Simulation summary

With DFT-r2SCAN, we obtain for TlBi₂InO₆ in R3 a hole effective mass in the ab plane of 3.5 mₑ and a hole effective mass along [001] of 6.9 mₑ. Calculations on BiSb₂GaTe₆ in P1 with rVV10 yield a V/N of 34.3 Å^3/atom. With r2SCAN + spin-orbit coupling, we obtain for electrons in Ba4VN4 in P-1 (remark: The undoped crystal's own electrons and holes change the coefficient by 10 μV/K or more up to 10¹⁹ per cm³ at 300 K, up to 10²⁰ at 600 K and up to 10²¹ at 900 K, and the second set's often at heavier doping and lower temperature too. Those values hang on the gap, and on giving electrons and holes the same relaxation time. r2SCAN usually makes a gap too narrow. HSE06 gives these bands a gap of 0.36 eV) a peak τ-scaled power factor σS²/τ at room temperature of 9.1 ×10¹⁰ W/(m K² s), a peak τ-scaled power factor σS²/τ at 600 K of 17 ×10¹⁰ W/(m K² s) and a peak τ-scaled power factor σS²/τ at 900 K of 17 ×10¹⁰ W/(m K² s). With DFT-HSE06, we obtain for the AgGaS₂(110) (I4̄2d)/ZnSiAs₂(110) (I4̄2d) heterointerface, fit 2 (remark: this method missed its lab check) a barrier height for holes going from AgGaS₂ to ZnSiAs₂ of -0.88 eV and a barrier height for electrons going from ZnSiAs₂ to AgGaS₂ of -0.29 eV. Calculations on conduction-band electrons in Li₃DySb₂ in P3̄m1 with DFT-HSE06 yield a Seebeck coefficient S at room temperature and doping concentration 1e+18 cm⁻³ of -155 μV/K, a Seebeck coefficient S at room temperature and doping concentration 1e+19 cm⁻³ of -269 μV/K, a Seebeck coefficient S at room temperature and doping concentration 1e+20 cm⁻³ of -111 μV/K and a Seebeck coefficient S at room temperature and doping concentration 1e+21 cm⁻³ of -37 μV/K. Calculations on La₃FeInS₇ in P6₃ (temperature: 300 K) with DFT-r2SCAN yield a median mean free path (MFP) of heat-conducting phonons of 17 nm, a median phonon group velocity (heat-carrying modes) of 2.0 km/s and a thermal-conductivity-weighted median phonon lifetime of 7.5 ps. With HSE06 + spin-orbit coupling, we obtain for hole transport in Ba₂YGaS₅ in P1̄ a peak τ-scaled power factor σS²/τ at room temperature of 5.0 ×10¹⁰ W/(m K² s), a peak τ-scaled power factor σS²/τ at 600 K of 11 ×10¹⁰ W/(m K² s) and a peak τ-scaled power factor σS²/τ at 900 K of 15 ×10¹⁰ W/(m K² s). Calculations on BaNbO₃(100) (Pm3̄m)/PdAs₂(100) (Pa3̄) with r2SCAN+rVV10 yield an ideal work of separation of 1.67 J/m2, a smallest cross-interface atomic separation of 2.65 angstrom and a work function difference (BaNbO₃ minus PdAs₂) of -2.51 eV. Calculations on Ca₂(CN₂)F₂ in P3̄m1 (temperature: 300 K) with DFT-r2SCAN yield a 50% thermal conductivity accumulation frequency at 100 nm grain size of 129 cm⁻¹ and a 90% thermal conductivity accumulation frequency at 100 nm grain size of 245 cm⁻¹. With DFT-HSE06, we obtain for LiSn₂I₅ in C2 ([100] axis strained uniaxially by +2%) a calculated energy gap of 1.74 eV. Calculations on TlYSiS₄ in P2₁2₁2₁ with r2SCAN+rVV10 yield an average QTAIM atomic volume of Tl of 31.5 Å3, an average QTAIM atomic volume of Y of 14.6 Å3, an average QTAIM atomic volume of Si of 5.3 Å3 and an average QTAIM atomic volume of S of 29.6 Å3. Calculations on hole transport in SrCa₃Sn₄O₁₂ in Pm with r2SCAN + spin-orbit coupling yield a Seebeck coefficient S at room temperature and doping concentration 1e+18 cm⁻³ of 677 μV/K, a Seebeck coefficient S at room temperature and doping concentration 1e+19 cm⁻³ of 479 μV/K, a Seebeck coefficient S at room temperature and doping concentration 1e+20 cm⁻³ of 286 μV/K and a Seebeck coefficient S at room temperature and doping concentration 1e+21 cm⁻³ of 122 μV/K. Calculations on a N substitutional on Se in Hg₂P₂Se₆ in C2/c (Wyckoff site 8f, x = 0.13, y = 0.2, z = 0.61, optimal growth conditions for forming this defect) with r2SCAN+rVV10 with HSE06 band edges (remark: further charges may be stable) yield a defect formation energy E^f for a mid-gap Fermi level of 2.30 eV. Calculations on ilmenite-type sodium niobium oxide with DFT-r2SCAN yield a K/μ of 2.00, a P-wave velocity V_P of 5.84 km/s, a transverse wave speed c_T of 3.20 km/s, a mean acoustic wave velocity of 3.57 km/s, a T_D of 454 K and a glass limit of κ_lat of 1.2 W/m·K. Calculations on Cs₃SrBiZrTe₃ in P2₁ with DFT-HSE06 yield a calculated energy gap of 1.96 eV. With DFT-r2SCAN, we obtain for CuInAl₄Se₈ in C2 a stiffness matrix element C11 of 78.2 GPa, a stiffness matrix element C12 of 34.6 GPa, a stiffness matrix element C13 of 12.2 GPa, a stiffness matrix element C22 of 63.3 GPa, a stiffness matrix element C23 of 33.3 GPa and a stiffness matrix element C33 of 78.3 GPa. Calculations on MoRu₂Zn in P4/mmm with DFT-r2SCAN yield a ρλ product along the least favorable axis of 32.7 ×10⁻¹⁶ Ω m². With DFT-r2SCAN, we obtain for CaMgAuZn in F4̄3m a N(E_F) including spin-orbit coupling of 0.48 per eV per atom. Calculations on vanadium hemicarbide (V₂C) in P3̄m1 (temperature: 600 K) with DFT-r2SCAN (remark: metallic, and in good metals electrons carry most of the heat; by r2SCAN, their part is 30 W/(m K) at 300 K; the lattice part leaves out scattering by electrons, so may be too high) yield a phonon thermal conductivity (κ_ph) of 62 W/m·K, a phonon thermal conductivity of the isotopically pure crystal of 62 W/m·K, a lattice thermal conductivity κ_L for 100 nm grains of 39 W/m·K, a lattice thermal diffusivity (D_lat) of 18 mm²/s, an isochoric volumetric heat capacity of 3.51 MJ/(m³ K) and a heat-capacity-weighted phonon–phonon linewidth in per cent of frequency of 0.69. With DFT-r2SCAN, we obtain for aluminium nitride (AlN) (temperature: 600 K) a κ_lat (a axis) of 130 W/m·K, a lattice thermal conductivity along the b axis of 130 W/m·K and a lattice thermal conductivity along the c axis of 120 W/m·K. Calculations on Pb4SnSe3Te2 in I4mm with AM05 yield a m_h* (harmonic average over directions) of 0.222 mₑ. Calculations on a native vanadium interstitial in V₂WO₈ in Cm with r2SCAN with HSE06 band edges (remark: further charges may be stable) yield a charge-state transition level (5+/4+) referenced to the VBM of 2.24 eV. With r2SCAN+U, we obtain for SrFe₂F₆ in C2/m a V_zz(Sr) of -2.19 ×10²¹ V/m², an EFG asymmetry (Sr) of 0.23, a Sr quadrupolar coupling constant C_Q (absolute value) of 16.2 MHz, a highest ν_NQR(Sr) of 2.68 MHz, a V_zz(Fe) of 17.9 ×10²¹ V/m² and an EFG asymmetry (Fe) of 0.09. Calculations on the (010) surface of Cd4ZnTe5 in Cm (4.5 Å film) with N12 yield a surface electron affinity χ of 3.08 eV.